Simulation summary

Task: estimate the r²SCAN result for Co5Ga4Mn (P4/mmm).
Answer: unit cell volume 117.0 Å³, number of atoms in the cell 10 and volume per atom 11.70 Å³

Task: estimate the r²SCAN result for AuPd7 (C2/m).
Answer: volume of the conventional unit cell 244.4 Å³ and number of atoms in the cell 16

Q: What does PBE give for Ge3S2Te (I4/mmm)?
A: The unit cell volume is 273.4 Å³, the number of atoms in the cell is 12 and the volume per atom is 22.78 Å³.

Task: estimate the r²SCAN result for Cu2Ti (Cmcm).
Answer: volume of the conventional unit cell 156.7 Å³ and number of atoms in the cell 12

Task: estimate the r²SCAN result for GePd7 (Fm-3m).
Answer: unit cell volume (32 atoms) 474.6 Å³

Task: estimate the vdW-DF-C09 result for Ba2H5Ir (I4mm).
Answer: cell volume V 250.6 Å³ and number of formula units Z 2

Q: What does PET-OMat-S (machine-learned potential) give for Se4SnTeZn4 (R3m)?
A: The volume of the conventional unit cell (hexagonal axes) is 907.1 Å³, the number of atoms in the cell is 30 and the volume per atom is 30.24 Å³.

Task: estimate the PET-MAD-S 1.6 (machine-learned potential) result for Al5As2PSb2 (R3m).
Answer: unit cell volume (hexagonal axes) 748.6 Å³ and number of formula units Z 3

Q: What does optB88-vdW give for body-centered cubic gold?
A: The volume of the unit cell is 35.82 Å³ and the number of atoms in the cell is 2.

Task: estimate the r2SCANh result for RbS5Ta (P21/c).
Answer: unit-cell volume (56 atoms) 1411 Å³

Q: What does HSE06 give for As4BeGe2Mg (I-4)?
A: The unit-cell volume (16 atoms) is 354.6 Å³ and the volume per atom is 22.16 Å³.

Task: estimate the HSE12 result for GaHf4Se8 (F-43m).
Answer: volume of the conventional unit cell 1240 Å³ and number of atoms in the cell 52